C₅H₁₀N₂Se₂ (space group #15)
functional: rVV10
volume of the unit cell (Z = 4): 743.0 Å³

Y₃Sc₂InN₆ (space group #123)
functional: HSE12
cell volume (Z = 1): 157.9 Å³

SrCa₃Ni₄ (space group #156)
functional: PET-OMat-S (machine-learned potential)
cell volume: 204.6 Å³
number of formula units Z: 1

Pt₂NiAl₄ (space group #166)
functional: LDA
volume of the conventional unit cell (hexagonal axes, 21 atoms): 302.6 Å³
volume per atom: 14.41 Å³

Mg2InPaO6 (space group R3)
functional: r²SCAN
unit-cell volume (hexagonal axes): 366.0 Å³
number of atoms in the cell: 30
volume per atom: 12.20 Å³

SnO2 (space group Ibam)
functional: HSE06
cell volume V (36 atoms): 613.7 Å³
volume per atom: 17.05 Å³

UIrGa₅ (space group #123)
functional: HSE06
unit cell volume: 123.5 Å³
number of formula units Z: 1

KLaZr₂Se₆ (space group #123)
functional: PBEsol
unit cell volume: 275.5 Å³
number of atoms in the cell: 10
volume per atom: 27.55 Å³

NaCuBrI (space group #156)
functional: HSE06
volume of the unit cell: 127.4 Å³
number of formula units Z: 1
volume per atom: 31.86 Å³

Ti₃Co₂Al₃ (space group #189)
functional: PBEsol
volume of the unit cell (8 atoms): 114.3 Å³

Cd₃In (space group #166)
functional: MACE-MPA-0 (machine-learned potential)
remark: doubtful: it relaxed to a cell whose proportions differ from the given one's by over 8%
unit cell volume (hexagonal axes): 288.5 Å³
number of atoms in the cell: 12

ZrSe2 (space group P-3m1)
functional: HSE06+D3
unit cell volume (Z = 1): 71.40 Å³
volume per atom: 23.80 Å³